{"compound": "ZrAu5Ag2", "space_group": "#139", "method": "SevenNet-l3i5 (machine-learned potential)", "unit cell volume [Å³]": 296.2, "number of atoms in the cell": 16}
{"compound": "Cu2Ag3Au2", "space_group": "#65", "method": "r²SCAN", "unit cell volume [Å³]": 220.8, "number of formula units Z": 2}
{"compound": "Na2W4O13", "space_group": "#2", "method": "r²SCAN", "unit cell volume [Å³]": 483.0, "number of formula units Z": 2}
{"compound": "Nb2AlC MAX phase", "space_group": "#194", "method": "PET-MAD-S 1.6 (machine-learned potential)", "volume of the unit cell [Å³]": 116.3, "number of formula units Z": 2}
{"compound": "Be2Si9S20", "space_group": "I-42m", "method": "HSE06", "unit cell volume [Å³]": 1489, "number of atoms in the cell": 62, "volume per atom [Å³]": 24.02}
{"compound": "Al", "space_group": "Fm-3m", "method": "PBE+D3(BJ)", "unit cell volume [Å³]": 62.93, "number of atoms in the cell": 4, "volume per atom [Å³]": 15.73}
{"compound": "ZnCoFe2V2O10", "space_group": "#31", "method": "r²SCAN+U", "unit cell volume [Å³]": 409.0, "number of atoms in the cell": 32, "volume per atom [Å³]": 12.78}
{"compound": "PbBiCuO2Te", "space_group": "#129", "method": "r²SCAN+rVV10", "volume of the conventional unit cell (Z = 2) [Å³]": 232.3, "volume per atom [Å³]": 19.36}
{"compound": "Th2Se5", "space_group": "#60", "method": "PBEsol", "cell volume [Å³]": 663.3, "number of formula units Z": 4}
{"compound": "Zr4AgZn", "space_group": "P4/mmm", "method": "PBEsol", "unit cell volume [Å³]": 120.6, "number of atoms in the cell": 6, "volume per atom [Å³]": 20.09}
{"compound": "Rh3Hg2Sb", "space_group": "#164", "method": "PBEsol", "unit-cell volume [Å³]": 99.08, "number of formula units Z": 1}
{"compound": "InGaP2", "space_group": "#156", "method": "PET-OMat-S (machine-learned potential)", "unit-cell volume [Å³]": 94.58, "number of formula units Z": 1}